First-principles data

DFT-HSE06 run on CoRuAsO₆ [P3̄1c, trigonal] finished: computed lowest direct bandgap = 1.94 eV
DFT-HSE06 run on ScInSe2 [R-3m] finished: computed lowest direct bandgap = 1.45 eV, computed E_g (with SOC) = 0.46 eV
DFT-HSE06 run on Tl3PaPu2Te6 [C2/m] finished: computed lowest direct bandgap = 0.70 eV
DFT-HSE06 run on LiHoS₂ [R3̄m, rhombohedral] (remark: 4f levels left out) finished: computed lowest direct bandgap = 4.01 eV
GW (G₀W₀@HSE06) run on RuGa2 [Fddd] finished: computed lowest direct bandgap = 1.42 eV, VBM quasiparticle weight Z = 0.81, Z_CBM = 0.75, computed smallest same-k valence-to-conduction gap with SOC = 1.43 eV
r2SCAN+U run on ZnFeP2O7 [P-1] finished: computed lowest direct bandgap = 3.25 eV
DFT-HSE06 run on TbTmO₂(OH)₂ [Pm, monoclinic] (remark: 4f levels left out) finished: computed lowest direct bandgap = 5.73 eV
DFT-HSE06 run on CuAlS₂ (copper aluminum disulfide) [P4₁2₁2, tetragonal] finished: computed lowest direct bandgap = 3.25 eV, density ρ = 3.28 g/cm³, energy relative to competing phases = 51 meV atom⁻¹; vs expt.: CuAlS2 (I-42d): density = 3.45 g/cm³; CuAlS2 (chalcopyrite, I-42d): band gap = 3.5 eV (direct)
DFT-HSE06 run on ordered Mg₀.₅Cd₀.₅Se₀.₅S₀.₅ [P3m1, trigonal] finished: computed lowest direct bandgap = 2.77 eV, computed E_g (with SOC) = 2.71 eV
DFT-HSE06 run on calcite-type GaBO3 [R-3c] finished: computed lowest direct bandgap = 6.36 eV
DFT-HSE06 run on Cd4As2IBr [I-42m] finished: computed lowest direct bandgap = 1.42 eV, computed E_g (with SOC) = 1.33 eV
GW (G₀W₀@r2SCAN) run on olivine-type CaYGaO4 [Pnma] finished: computed lowest direct bandgap = 6.17 eV, VBM quasiparticle weight Z = 0.78, Z_CBM = 0.85, computed E_g (with SOC) = 6.16 eV, computed smallest same-k valence-to-conduction gap with SOC = 6.16 eV
DFT-HSE06 run on Li₂OsO₅ [Cc, monoclinic] finished: computed lowest direct bandgap = 2.99 eV, computed E_g (with SOC) = 2.82 eV, computed smallest same-k valence-to-conduction gap with SOC = 2.89 eV
r2SCAN+rVV10 run on YC₃N₅ [Pmmn, orthorhombic] finished: computed lowest direct bandgap = 2.97 eV
HSE06+D3 run on Be₂SbI [I4̄2d, tetragonal] finished: computed lowest direct bandgap = 2.35 eV, computed E_g (with SOC) = 1.97 eV, density ρ = 4.95 g/cm³, energy relative to competing phases = 249 meV atom⁻¹
DFT-HSE06 run on Ba₄Bi₂O [I4mm, tetragonal] finished: computed lowest direct bandgap = 1.10 eV, computed E_g (with SOC) = 0.52 eV, density ρ = 6.19 g/cm³, energy relative to competing phases = -66 meV atom⁻¹